DFT results

Mg7S2Se3Te2 (space group R3m) by GGA-PBEsol => lowest zone-centre optic mode frequency (negative when imaginary) 22.07 cm^-1
orthorhombic Rb2Li2ZnCdSe4 (space group C222, No. 21), in the unit cell of Rb2Li2MgZnSe4 by GGA-PBEsol => lowest zone-centre optic mode frequency (negative when imaginary) 53.91 cm^-1, mean electronic dielectric constant ε_∞ 5.321, long-wavelength refractive index n_∞ averaged over polarisation directions 2.307
In4GaP3Sb2 (space group R3m), at 4 GPa by r²SCAN => lowest zone-centre optic mode frequency (negative when imaginary) 25.99 cm^-1
Pb2GeSe2Te (space group P3m1), on the lattice of Pb2SnSe2Te by GGA-PBEsol => lowest zone-centre optic mode frequency (negative when imaginary) 37.60 cm^-1
Ir2NiAgAl4 (space group Cmmm) by MACE-MPA-0 (machine-learned potential) => lowest zone-centre optic mode frequency (negative when imaginary) 74.35 cm^-1
trigonal ScInGa2N4 (space group P3m1, No. 156), at 3 GPa by r²SCAN => lowest zone-centre optic mode frequency (negative when imaginary) 76.82 cm^-1, κ_l,avg (300 K) 52.84 W/mK, lattice thermal conductivity perpendicular to the c axis at 300 K 65.31 W/mK, phonon thermal conductivity along the c-axis at 300 K 27.89 W/mK, lattice thermal conductivity (κ_xx + κ_yy + κ_zz)/3 at 300 K with one isotope per element 55.11 W/mK
rhombohedral InAlO3 (space group R3m, No. 160), under uniaxial strain of +1.5% in the [11-20] direction by GGA-PBEsol => lowest zone-centre optic mode frequency (negative when imaginary) 178.8 cm^-1, κ_l,avg (300 K) 25.98 W/mK, lattice thermal conductivity perpendicular to the c axis at 300 K 27.53 W/mK, phonon thermal conductivity along the c-axis at 300 K 22.90 W/mK, lattice thermal conductivity (κ_xx + κ_yy + κ_zz)/3 at 300 K with one isotope per element 26.03 W/mK
triclinic Pd7Cu4In (space group P-1, No. 2) by SevenNet-0 (machine-learned potential) => lowest zone-centre optic mode frequency (negative when imaginary) 37.78 cm^-1
rhombohedral CsRbK2ZnP2 (space group R3m, No. 160) by GGA-PBEsol => lowest zone-centre optic mode frequency (negative when imaginary) 37.89 cm^-1
monoclinic Ti3Se2S4 (space group C2/m, No. 12), at 2 GPa by rVV10 => lowest zone-centre optic mode frequency (negative when imaginary) 106.9 cm^-1
trigonal Pd2In2Sn (space group P-3m1, No. 164) by GGA-PBEsol => lowest zone-centre optic mode frequency (negative when imaginary) 81.76 cm^-1, 300 K lattice-scattering resistivity in the basal plane 9.871 uOhm cm, phonon-limited electrical resistivity ρ_c at 300 K 21.25 uOhm cm, dimensionless electron–phonon coupling λ_el-ph 0.266, conduction-electron mean free path at 300 K 15.01 nm
LiO2Cl (space group Cmcm), at 3 GPa by rVV10 => lowest zone-centre optic mode frequency (negative when imaginary) 58.73 cm^-1
L11 PtCu (space group R-3m) by r²SCAN => lowest zone-centre optic mode frequency (negative when imaginary) 112.0 cm^-1
antifluorite Rb2O (space group Fm-3m) by r²SCAN => lowest zone-centre optic mode frequency (negative when imaginary) 108.0 cm^-1, κ_l,avg (300 K) 2.800 W/mK, lattice thermal conductivity (κ_xx + κ_yy + κ_zz)/3 at 300 K with one isotope per element 2.806 W/mK
Nb4S5Se3 (space group P3m1) by HSE06+D3(BJ) => lowest zone-centre optic mode frequency (negative when imaginary) 13.56 cm^-1
ZnSc2In (space group Pmmm) by r²SCAN => lowest zone-centre optic mode frequency (negative when imaginary) 113.9 cm^-1, dimensionless electron–phonon coupling λ_el-ph 0.183, conduction-electron mean free path at 300 K 7.639 nm
trigonal Na2Mg2Si2O7 (space group P-31m, No. 162) by MACE-MPA-0 (machine-learned potential) => lowest zone-centre optic mode frequency (negative when imaginary) -58.57 cm^-1
cubic Laves phase NbCr2, +1.5% biaxial strain parallel to (001), zero out-of-plane strain by HISS => lowest zone-centre optic mode frequency (negative when imaginary) 187.0 cm^-1
trigonal LaYCN2O2 (space group P3m1, No. 156), at 15 GPa by SevenNet-l3i5 (machine-learned potential) => lowest zone-centre optic mode frequency (negative when imaginary) 92.71 cm^-1
hexagonal NbPt2 (space group P6/mmm, No. 191), at 12 GPa by GGA-PBEsol => lowest zone-centre optic mode frequency (negative when imaginary) 49.34 cm^-1
tetragonal CuAgIn4 (space group P4/mmm, No. 123) by SevenNet-l3i5 (machine-learned potential) => lowest zone-centre optic mode frequency (negative when imaginary) 49.42 cm^-1
orthorhombic La2Ir2Ni (space group Immm, No. 71), +4.5% biaxial strain parallel to (001), zero out-of-plane strain by r²SCAN => lowest zone-centre optic mode frequency (negative when imaginary) 43.52 cm^-1
orthorhombic MgRuSn (space group Pmmm, No. 47), in the unit cell of MgRuGa by GGA-PBEsol => lowest zone-centre optic mode frequency (negative when imaginary) 113.5 cm^-1
hexagonal V2CSb (space group P63/mmc, No. 194) by GGA-PBEsol => lowest zone-centre optic mode frequency (negative when imaginary) 73.75 cm^-1
Cd5Hg3S8 (space group P3m1), -3% biaxial strain in the (0001) plane by r²SCAN => lowest zone-centre optic mode frequency (negative when imaginary) 14.72 cm^-1
monoclinic PbSi4C3Ge2 (space group Cm, No. 8) by GGA-PBEsol => lowest zone-centre optic mode frequency (negative when imaginary) 72.73 cm^-1
CsRbH4N2 (space group Pm) by GGA-PBEsol => lowest zone-centre optic mode frequency (negative when imaginary) 41.51 cm^-1, mean electronic dielectric constant ε_∞ 2.955, long-wavelength refractive index n_∞ averaged over polarisation directions 1.719
trigonal Rb2PdF6 (space group P-3m1, No. 164) by HSE06 => lowest zone-centre optic mode frequency (negative when imaginary) 56.24 cm^-1
Na2LiRhH6 (space group P-3m1), -0.8% biaxial strain in the (0001) plane by PET-MAD-S 1.6 (machine-learned potential) => lowest zone-centre optic mode frequency (negative when imaginary) 133.9 cm^-1
Cu2CdGeSeTe3 (space group Cm), -0.75% biaxial strain in the (001) plane by GGA-PBEsol => lowest zone-centre optic mode frequency (negative when imaginary) 41.52 cm^-1
monoclinic SnTiSi2O7 (space group C2, No. 5), in the unit cell of SnZrSi2O7 by r²SCAN => lowest zone-centre optic mode frequency (negative when imaginary) -48.38 cm^-1, mean electronic dielectric constant ε_∞ 4.724, long-wavelength refractive index n_∞ averaged over polarisation directions 2.174
tetragonal CaAuAlSi2 (space group I-4m2, No. 119) by r²SCAN => lowest zone-centre optic mode frequency (negative when imaginary) -103.2 cm^-1